Simulation summary

When cesium potassium manganese oxide (CsK2MnO4) (I-42m) is calculated with mBJ, the calculated electronic band gap is 3.2 eV.
When AlGaN2 (Pmc21) is calculated with hybrid DFT (HSE06), the calculated electronic band gap is 4.4 eV.